orthorhombic Nb2 Ru3 V1 (Pmma, no. 51) by r2SCAN -> unscreened Drude ħω_p 4.20 eV, minimum unscreened ħω_p over polarizations 2.12 eV, lowest plasmon excitation energy 10.71 eV, solar energy absorption of an opaque layer 37 %, VLT (10 nm film) 10 %, width of the hyperbolic region 0.00 eV
hexagonal Mg2 Ni1 Sn1 (P6_3/mmc, no. 194) by r2SCAN -> unscreened Drude ħω_p 4.59 eV, minimum unscreened ħω_p over polarizations 2.80 eV, lowest plasmon excitation energy 13.68 eV, solar energy absorption of an opaque layer 43 %, VLT (10 nm film) 19 %, width of the hyperbolic region 0.20 eV
orthorhombic Fe1 Ru2 Ta3 (Cmmm, no. 65) by r2SCAN -> unscreened Drude ħω_p 4.29 eV, minimum unscreened ħω_p over polarizations 3.31 eV, lowest plasmon excitation energy 16.54 eV, solar energy absorption of an opaque layer 42 %, VLT (10 nm film) 19 %, width of the hyperbolic region 0.00 eV
hexagonal Ag1 In3 La3 Pt2 (P-62m, no. 189) by r2SCAN -> unscreened Drude ħω_p 3.35 eV, minimum unscreened ħω_p over polarizations 2.26 eV, lowest plasmon excitation energy 12.05 eV, negative of the ratio of the real to the imaginary part of the permittivity at 633 nm 0.34, solar energy absorption of an opaque layer 42 %, VLT (10 nm film) 28 %
orthorhombic Pt1 V2 (Fmmm, no. 69) by r2SCAN -> unscreened Drude ħω_p 4.23 eV, minimum unscreened ħω_p over polarizations 3.83 eV, lowest plasmon excitation energy 12.89 eV, solar energy absorption of an opaque layer 38 %, VLT (10 nm film) 12 %, width of the hyperbolic region 0.00 eV
Ag3Ga6Al (P-3m1) by r2SCAN -> unscreened Drude ħω_p 7.40 eV, minimum unscreened ħω_p over polarizations 5.29 eV, lowest plasmon excitation energy 12.44 eV, negative of the ratio of the real to the imaginary part of the permittivity at 633 nm 1.0, solar energy absorption of an opaque layer 18 %, VLT (10 nm film) 12 %
tetragonal B4 Ta1 Ti1 (I-4m2, no. 119) by r2SCAN -> unscreened Drude ħω_p 6.30 eV, minimum unscreened ħω_p over polarizations 5.85 eV, lowest plasmon excitation energy 23.58 eV, negative of the ratio of the real to the imaginary part of the permittivity at 633 nm 0.63, solar energy absorption of an opaque layer 34 %, VLT (10 nm film) 35 %
trigonal Ag2 Ba1 Ca1 Zn2 (P-3m1, no. 164) by r2SCAN -> unscreened Drude ħω_p 4.52 eV, minimum unscreened ħω_p over polarizations 2.35 eV, lowest plasmon excitation energy 7.26 eV, negative of the ratio of the real to the imaginary part of the permittivity at 633 nm 0.92, solar energy absorption of an opaque layer 31 %, VLT (10 nm film) 37 %